CsF4NbNiO2 in No. 5; r2SCAN+U; energy separation to the next valence band of the same spin 0.00 eV
N6Ta3Y(10-3) slab in No. 11, terminated by N over N and N; r2SCAN meta-GGA; calculated electronic band gap of the surface 0.72 eV